Formula; Symmetry; Functional; Spin magnetic moment μS on the europium atom [μB]
MgEu9B20O41S2; P63/m, no. 176; r²SCANh; 6.41